crystal, method, extinction ratio of the wire-grid polariser at a wavelength of 365 nm [dB], wire-grid transmittance T at λ = 365 nm [%]
L21 GaNbCo2, "Meep, on r²SCAN", 38.6, 67